Computed values

* Ti2AlB [P63/mmc]: GGA-PBEsol volume of the conventional unit cell 117.8 Å³, number of atoms in the cell 8
* MoCl3 [P-62m]: vdW-DF3-opt2 volume of the unit cell (8 atoms) 191.1 Å³, volume per atom 23.89 Å³
* KGaSi [P6_3/mmc, No. 194]: HSE cell volume V 164.6 Å³, number of formula units Z 2
* ScGaP2O8 [P-4, No. 81]: r²SCAN unit cell volume 203.9 Å³, number of atoms in the cell 12
* C11H9Cl2N3O4 [P-1, No. 2]: r²SCAN+rVV10 conventional cell volume 615.4 Å³, number of formula units Z 2
* Ti4InO3 [P6_3/mmc, No. 194]: r²SCAN unit cell volume 192.1 Å³, number of formula units Z 2
* Pd2Cu2Sn [I4mm, No. 107]: HSE conventional cell volume 151.0 Å³, number of atoms in the cell 10
* RhBe2 [Cmcm, No. 63]: r²SCAN unit cell volume 118.2 Å³, number of formula units Z 4, volume per atom 9.850 Å³
* InSc3O6 [Pm, No. 6]: r²SCAN cell volume V (10 atoms) 126.2 Å³
* ordered CaC2N2Se1.5S0.5 [P1, No. 1]: GGA-PBEsol cell volume (14 atoms) 250.1 Å³
* simmonsite Na2LiAlF6: r²SCAN+rVV10 conventional cell volume 202.6 Å³, number of formula units Z 2, volume per atom 10.13 Å³
* trimolybdenum silicide (Mo3Si) [Fm-3m, No. 225]: MS2 volume of the conventional unit cell (Z = 4) 233.6 Å³
* CaTl2MoWO8 [R3m, No. 160]: GGA-PBEsol unit-cell volume (hexagonal axes, 39 atoms) 654.8 Å³
* ilmenite-type SnTiO3: GGA-PBEsol conventional cell volume (hexagonal axes, Z = 6) 457.7 Å³
* BeGaBO4 [I-4, No. 82]: HSE cell volume (Z = 2) 122.4 Å³
* Hf2RuRh [Fm-3m, No. 225]: MACE-MPA-0 (machine-learned potential) cell volume V (Z = 4) 276.8 Å³, volume per atom 17.30 Å³
* Sc3Au4Zn2 [Amm2, No. 38]: r²SCAN unit cell volume 330.7 Å³, number of atoms in the cell 18
* niobium monophosphide (NbP) [I4_1md, No. 109]: GGA-PBE conventional cell volume (8 atoms) 129.0 Å³, volume per atom 16.13 Å³
* VWP [Pnma]: r²SCAN unit cell volume (12 atoms) 158.3 Å³, volume per atom 13.19 Å³
* CuFeO(AsO4) [C2/c, No. 15]: HSE conventional cell volume (32 atoms) 369.6 Å³, volume per atom 11.55 Å³
* SrInBi [P3m1]: WC volume of the conventional unit cell 102.0 Å³, number of atoms in the cell 3
* CsMnBi [P4/nmm]: r²SCAN+rVV10 cell volume 210.9 Å³, number of formula units Z 2
* CuMnSe2 [P-42m, No. 111]: r²SCAN unit cell volume (8 atoms) 179.4 Å³
* Pb5S2I6 [C2/m, No. 12]: r²SCAN+rVV10 volume of the unit cell (26 atoms) 929.2 Å³, volume per atom 35.74 Å³